Calculated properties

| Formula | Space group | Functional | Remark | Net magnetic moment [μB per formula unit] |
|---|---|---|---|---|
| MoSn3Te8 | P3m1 | r2SCAN+rVV10 | doubtful: it relaxed to a cell whose proportions differ from the given one's by over 8% | 0.23 |
| Ba1 La1 Nb1 O5 | P-1, No. 2 | r2SCAN | - | 0.00 |